## orthorhombic VAg3Au in Cmcm, #63
PBEsol results
remark: not the ground state; doubtful
E_form: 0.16 eV atom⁻¹

## tetragonal In3BP4 in P-4m2, #115
LDA results
E_form: 0.01 eV atom⁻¹